DFT results

Crystal, Space group, Theory, Remark, Result
rhombohedral YPtAl4Ge2, R-3m, r²SCAN, "metallic, and in good metals electrons carry most of the heat", bulk over shear modulus 1.61; longitudinal sound speed 5.53 km/s; transverse sound speed 3.22 km/s; mean sound speed 3.58 km/s; Debye temperature 396 K; minimum lattice thermal conductivity 0.92 W/(m K)
Li4CrNbTe2O12, P1, r²SCAN, -, electron density of states mass 0.84 m_e; effective density of conduction states at 300 K 1.9e+19 per cm³; distance to the next conduction band of its spin 0.43 eV; distance to the conduction bottom of the other spin 0.02 eV; hole mass 4.5 m_e; hole density of states mass 2.8 m_e
Bi(0001)/FeSi-type CoSi(110) interface, -, r²SCAN+rVV10, -, work of separation 1.00 J/m²; work of adhesion (at most twice the metal's surface energy) 0.62 J/m²; contact angle 0 degrees; spacing 1.51 Å
"largely disordered Tl3Zr/Al2O3, with 7 interfacial O atoms per nm²", -, r²SCAN with HSE06 band edges, a learned potential made the glass; doubtful, hole barrier 3.766 eV